Calculated properties

- Ti3Mo3Ge2Si (P-62m): LAK conventional cell volume 142.8 Å³, number of atoms in the cell 9
- r-boron nitride: rev-vdW-DF2 unit cell volume (hexagonal axes) 53.41 Å³, number of atoms in the cell 6, volume per atom 8.902 Å³
- BiInK2I5Br (P1): r²SCAN volume of the unit cell (Z = 1) 459.1 Å³, volume per atom 45.91 Å³
- CdAl$_3$SnAs$_5$ (C222): r2SCAN+rVV10 conventional cell volume 986.8 Å³, number of formula units Z 4
- cesium lead triiodide (CsPbI$_3$) (Pnma): PET-OMAD-S+D3(BJ) (machine-learned potential) unit cell volume 803.5 Å³, number of atoms in the cell 20
- CsRh2Bi2 (I4/mmm): r²SCAN conventional cell volume (10 atoms) 294.6 Å³
- RbLi2PuI6 (R3): r2SCAN+rVV10 conventional cell volume (hexagonal axes) 1146 Å³, number of formula units Z 3
- Pd$_5$AgP (P4/mmm): r²SCAN unit-cell volume (Z = 1) 106.9 Å³, volume per atom 15.27 Å³
- LaIr3 (R-3m): PET-MAD (a learned potential that was trained on r2SCAN), at its own relaxed structure and not DFT's cell volume (hexagonal axes) 672.1 Å³, number of formula units Z 9
- silver antimony telluride (AgSbTe$_2$) (Cmmm): r²SCAN cell volume (8 atoms) 224.0 Å³
- hcp titanium: MEAM (force field) cell volume 34.70 Å³, number of atoms in the cell 2
- face-centered cubic palladium: SevenNet-0 (machine-learned potential) volume of the unit cell 61.88 Å³, number of atoms in the cell 4